Computed values

zinc-blende Si0.5Ge0.5, Ga at the Si position paired with C at the Si position, an ordered alloy | HSE06 hybrid DFT (remark: C_Si–Ga_Si(-1) can rearrange into a lower defect; shallow levels aren't counted) | only stable charge: -1 e